Calculations on Cr2Ge2O7 (#12) with r²SCAN+U yield an energy above hull (E_hull) of 111 meV atom⁻¹ and a ρ of 4.78 g/cc.
With r2SCAN meta-GGA, we obtain for Y2RuCo3 (#166) a lowest Γ-point phonon frequency excluding acoustic modes (imaginary reported as negative) of 112.9 1/cm.